{"formula": "Ti₆AlInN₂", "sg": "#123", "xc": "PET-OMAD-S (machine-learned potential)", "volume of the unit cell [Å³]": 139.5, "number of atoms in the cell": 10}
{"formula": "TaCu3", "sg": "P63/mmc", "xc": "SG4", "conventional cell volume [Å³]": 104.6, "number of formula units Z": 2, "volume per atom [Å³]": 13.07}
{"formula": "V₃SnC", "sg": "#63", "xc": "r2SCAN", "unit cell volume (20 atoms) [Å³]": 274.6}
{"formula": "ScNiC₂", "sg": "#38", "xc": "vdW-DF-C09", "volume of the unit cell (8 atoms) [Å³]": 82.99}